{"compound": "Ti6Pb2O", "space_group": "P-3m1, no. 164", "method": "r²SCAN", "unit cell volume [Å³]": 148.7, "number of atoms in the cell": 9, "volume per atom [Å³]": 16.53}
{"compound": "Pt2SiGe3", "space_group": "Pn-3m, no. 224", "method": "SevenNet-l3i5 (machine-learned potential)", "unit cell volume [Å³]": 211.3, "number of formula units Z": 2}
{"compound": "Ti5Cu4", "space_group": "I4/mmm, no. 139", "method": "r²SCAN", "unit cell volume [Å³]": 260.1, "number of atoms in the cell": 18}
{"compound": "C12Cl8N4S2", "space_group": "C2/m, no. 12", "method": "rVV10", "unit cell volume [Å³]": 854.0, "number of atoms in the cell": 52}